Compound & Symmetry & Method & Root-mean-square displacement of Hg along one axis at 298 K [angstrom] & Root-mean-square displacement of Cd along one axis at 298 K [angstrom] & Root-mean-square displacement of Te along one axis at 298 K [angstrom] \\
\hline
ordered Hg$_{0.25}$Cd$_{0.75}$Te & P-4m2 & r2SCAN+rVV10 & 0.201 & 0.160 & 0.141 \\